Simulation summary

DFT (r2SCAN) gives LiAuIn2Te4 [I-42m] a r2SCAN-calculated gap in the absence of spin-orbit effects of 0.64 eV.
DFT (r2SCAN) gives Ba2Ag8S7 [Pmn2_1] a r2SCAN-calculated gap in the absence of spin-orbit effects of 1.42 eV.
DFT (r2SCAN) gives CaMg3Si3O10 [P-1] a r2SCAN-calculated gap in the absence of spin-orbit effects of 4.34 eV.
DFT (r2SCAN) gives FrPt2S3 [R-3m] a r2SCAN-calculated gap in the absence of spin-orbit effects of 1.47 eV.